{"compound": "LuCdGa", "space_group": "P63mc, no. 186", "method": "DFT (r2SCAN)", "formation energy [eV/atom]": -0.48}
{"compound": "Eu3Be4Si2As2", "space_group": "P-3m1, no. 164", "method": "r2SCAN+rVV10", "formation energy [eV/atom]": -0.61}
{"compound": "Ca2H2Te3", "space_group": "C2/m, no. 12", "system": "non-spin-polarized", "method": "r2SCAN+rVV10", "formation energy [eV/atom]": -0.90}
{"compound": "rocksaline MgWN2", "method": "DFT (r2SCAN)", "formation energy [eV/atom]": -1.07}